Simulation summary

[PET-OMAD-S (machine-learned potential)] rock-salt barium monoselenide (BaSe) (Fm-3m, No. 225): average linear thermal expansion coefficient at room temperature = 15.09 10⁻⁶/K, mode-averaged Grüneisen parameter at room temperature = 1.521, heat capacity at constant pressure (300 K) = 50.02 J/(mol K), 298.15 K entropy = 93.46 J/(mol K); vs experiment: standard entropy = 90.8 J/(mol K) (B1, 298.15 K)
[PBEsol] FeSi-type cobalt monosilicide (CoSi), at 1.5 gigapascals: lowest zone-center optical phonon frequency (negative if imaginary) = 206.4 cm^-1, average linear thermal expansion coefficient at room temperature = 7.973 10⁻⁶/K, mode-averaged Grüneisen parameter at room temperature = 1.797, heat capacity at constant pressure (300 K) = 42.50 J/(mol K), 298.15 K entropy = 39.70 J/(mol K); vs experiment: CoSi (P213) at ambient pressure: linear thermal expansion coefficient = 11.1 10⁻⁶/K (293 to 1073 K), heat capacity = 10.6 cal/(mol K) (293 K), standard entropy = 10.3 cal/(mol K) (single crystal, 298 K)
[PBEsol+DMFT at 600 K with a fixed double counting] CoSeS (P213, No. 198), double counting: fixed, kelvin: 600: magnetic-ion share of the DMFT DOS at the gap edge where that share is smaller (0 if gapless or if a wide band sets the gap) = 0.0 %, electronic heat capacity coefficient by DMFT = 19.5 mJ/(mol K²)
[PBEsol] titanium (Ti) (Fm-3m, No. 225): average linear thermal expansion coefficient at room temperature = 8.010 10⁻⁶/K, mode-averaged Grüneisen parameter at room temperature = 1.110, heat capacity at constant pressure (300 K) = 25.05 J/(mol K), 298.15 K entropy = 34.74 J/(mol K); vs experiment: Ti (P63/mmc): Grüneisen parameter = 1.18, heat capacity = 25 J/(mol K) (at STP), standard entropy = 30.8 J/(mol K) (298 K); Ti (α (hcp), P63/mmc): linear thermal expansion coefficient = 8.5 10⁻⁶/K (293 K)
[PET-OMat, by thermodynamic integration] NiPt2In6 (I4/mmm): melting temperature from a universal interatomic potential = 837 K, ΔH_fus (uMLIP) = 133.2 kJ/mol, volume change on fusion calculated with a universal interatomic potential = 2.4 %
[PBEsol+DMFT at 600 K with a fixed double counting] PdV4S8 (I-4m2, No. 119), double counting: fixed, kelvin: 600: magnetic-ion share of the DMFT DOS at the gap edge where that share is smaller (0 if gapless or if a wide band sets the gap) = 0.0 %, electronic heat capacity coefficient by DMFT = 75 mJ/(mol K²)
[PBE] fcc lanthanum metal (La) (Fm-3m, No. 225): heat capacity at constant pressure (300 K) = 26.09 J/(mol K), 298.15 K entropy = 58.08 J/(mol K); vs experiment: La (P63/mmc): heat capacity = 26.4 J/(mol K) (300 K), standard entropy = 57.3 J/(mol K) (298 K)
[PET-MAD corrected by r2SCAN, by thermodynamic integration] ThSiO4 (I41/amd): melting temperature = 1919 K, latent heat of melting from a potential corrected by density functional theory = 91.2 kJ/mol, solid-to-liquid volume change predicted by a DFT-corrected ML potential = 8.6 %; vs experiment: ThSiO4 (phase not stated): melting point = 1975 °C, or 2248 K (melts with decomposition)
[PET-OMAD-S (machine-learned potential)] CuPd3 (Pm-3m): average linear thermal expansion coefficient at room temperature = 12.38 10⁻⁶/K, mode-averaged Grüneisen parameter at room temperature = 2.341, heat capacity at constant pressure (300 K) = 97.44 J/(mol K), 298.15 K entropy = 137.92 J/(mol K)
[a learned potential, harmonic, on a structure that the potential relaxed and DFT didn't] Ti2AlC MAX phase: MLIP ratio of the top to the bottom of the first phonon gap (1 if gapless) = 1.02, EZP (ML potential) = 65.8 meV/atom, vibrational entropy at 298 K by a learned potential = 71.6 J/(mol K)
[PBEsol] NaLi2Co3O6 (C2/m, No. 12): average linear thermal expansion coefficient at room temperature = 12.02 10⁻⁶/K, mode-averaged Grüneisen parameter at room temperature = 1.508, heat capacity at constant pressure (300 K) = 223.4 J/(mol K), 298.15 K entropy = 169.9 J/(mol K)
[LDA] wurtzite boron monophosphide (BP) (P63mc, No. 186), at 16 gigapascals: 298.15 K entropy = 18.374 J/(mol K); vs experiment: BP (zincblende, F-43m) at ambient pressure: standard entropy = 26.8 J/(mol K) (298.15 K)